formula  symmetry  system  functional  result
PrSbTe  P4/nmm  neutral tellurium vacancy (V$_{\mathrm{Te}}$), Te-rich  r2SCAN+rVV10  E$_{f}$ (unrelaxed) 2.88 eV; change in the non-4f part of the net moment 0.0 μ_B
GaAl$_{3}$N$_{4}$  P-43m  neutral aluminum vacancy (V$_{\mathrm{Al}}$), Al-rich  r2SCAN  E$_{f}$ (unrelaxed) 10.16 eV; total moment difference (final − initial) 3 μ_B
La$_{2}$ZnPtO$_{6}$  P2$_{1}$/c  neutral oxygen vacancy (V$_{\mathrm{O}}$), site 4e at 0.26 0.7 0.05, O-rich  r2SCAN  E$_{f}$ (unrelaxed) 4.02 eV; total moment difference (final − initial) 0.0 μ_B
Mg$_{2}$TiIr$_{5}$B$_{2}$  P4/mbm  neutral boron vacancy (V$_{\mathrm{B}}$), B-rich  r2SCAN  E$_{f}$ (unrelaxed) 2.01 eV; total moment difference (final − initial) 0.0 μ_B